Computed values

compound & space group & case & method & remark & result \\
\hline
Hg₂Mo₂O₇ & P1̄ & - & r2SCAN & - & volume 15.1 Å³ per atom \\
Pb₂ZrTiO₆ & R3m & Ge on the Ti site (Ge_{Ti}) & r²SCAN with HSE06 band edges & further charges may be stable & transition level above valence band (+1/0) 0.08 eV; transition level below conduction band (+1/0) 3.80 eV \\